vdW-DF3-opt2 gives ClO3PbV (Pnma) a unit-cell volume (24 atoms) of 379.0 Å³.

GGA-PBE gives AlIn5N6 (Cm) a cell volume V of 360.6 Å³ and a number of atoms in the cell of 24.

GGA-PBEsol gives CoRu3GeSi3 (R3) a conventional cell volume (hexagonal axes) of 305.5 Å³ and a number of atoms in the cell of 24.

r2SCAN+D3(BJ) predicts that Sn2Te6Zr (P-3m1) has a unit cell volume of 289.4 Å³ and a number of atoms in the cell of 9.

HSEsol predicts that Ag8BiIn3 (R3m) has a volume of the conventional unit cell (hexagonal axes, 36 atoms) of 712.8 Å³ and a volume per atom of 19.80 Å³.

LDA predicts that columbium (Nb) (Cccm) has a cell volume (12 atoms) of 209.2 Å³.

r2SCAN+rVV10 predicts that A15 GaMo3 has a unit cell volume (8 atoms) of 119.6 Å³ and a volume per atom of 14.95 Å³.

PW91 predicts that BiNa6P (P-6m2) has a volume of the unit cell (Z = 1) of 224.4 Å³.

r²SCAN gives K2AlF5·H2O (Cmcm) a cell volume V of 541.2 Å³ and a number of atoms in the cell of 44.

GGA-PBEsol gives Ba4Ca2PbS2Se6Sr (P1) a volume of the unit cell of 483.7 Å³ and a number of atoms in the cell of 16.

rVV10 predicts that AlCuGa (I4mm) has a unit-cell volume of 92.04 Å³, a number of atoms in the cell of 6 and a volume per atom of 15.34 Å³.

GGA-PBEsol gives WPt3 (P63/mmc) a unit cell volume (Z = 2) of 120.6 Å³.

PET-OMat-S (machine-learned potential) gives Au2LaNi (Cmcm) a unit-cell volume of 320.2 Å³, a number of atoms in the cell of 16 and a volume per atom of 20.01 Å³.

PET-OMat-S (machine-learned potential) gives AlScZr (I4mm) a cell volume (Z = 2) of 125.7 Å³.

r²SCAN gives AgAsS (Pnma) a cell volume (12 atoms) of 281.0 Å³.

r2SCAN+D3(BJ) gives SbAs3Se6 (Pmc21) a cell volume V of 509.8 Å³ and a number of atoms in the cell of 20.

LDA predicts that AgCNTe (Cm) has a volume of the unit cell (8 atoms) of 220.2 Å³ and a volume per atom of 27.52 Å³.

GGA-PBEsol predicts that LaYCo2Ru2 (Imm2) has a cell volume V (Z = 2) of 197.5 Å³ and a volume per atom of 16.46 Å³.

rVV10 predicts that At3Lu (Cmcm) has a volume of the unit cell (16 atoms) of 663.3 Å³.

SevenNet-0 (machine-learned potential) predicts that Sc3Au2Zn2In2 (Cm) has a volume of the conventional unit cell (18 atoms) of 357.4 Å³.

PBE+D3(BJ) predicts that AsCaTe3 (R-3) has a unit-cell volume (hexagonal axes) of 979.5 Å³ and a number of atoms in the cell of 30.

r2SCAN+rVV10 gives Br3CsPd (Pm-3m) a volume of the conventional unit cell of 143.2 Å³ and a number of formula units Z of 1.

r²SCAN gives AgLa4Mg (P4/mmm) a unit cell volume (6 atoms) of 195.1 Å³.

r²SCAN predicts that rock-salt yttrium(II) oxide has a unit cell volume of 110.3 Å³ and a number of atoms in the cell of 8.